compound & space group & functional & result \\
\hline
CoPd5 & Cmmm & PET-OMat-S (machine-learned potential) & volume of the conventional unit cell 176.5 Å³; number of atoms in the cell 12; volume per atom 14.70 Å³ \\
I$_{6}$Li$_{2}$Se & R$\bar{3}$ & MACE-MPA-0+D3(BJ) (machine-learned potential) & conventional cell volume (hexagonal axes) 881.9 Å³; number of atoms in the cell 27 \\
As$_{2}$Bi$_{2}$Hf$_{3}$Ta & P3m1 & PET-OMAD-S (machine-learned potential) & volume of the unit cell (8 atoms) 171.8 Å³ \\
NbSb & Cmcm & r2SCAN+rVV10 & cell volume V 174.4 Å³; number of atoms in the cell 8 \\
AlScSnZn & Pmmm & DFT (r2SCAN) & volume of the unit cell (Z = 1) 74.36 Å³; volume per atom 18.59 Å³ \\
B2 MgY & Pm-3m & DFT (PBEsol) & unit-cell volume 53.08 Å³; number of formula units Z 1 \\
GeS$_{4}$V & I4$_{1}$md & DFT (r2SCAN) & cell volume V (Z = 4) 456.0 Å³ \\
La$_{2}$O$_{3}$ & R$\bar{3}$c & DFT (PBEsol) & unit-cell volume (hexagonal axes, 30 atoms) 515.9 Å³; volume per atom 17.20 Å³ \\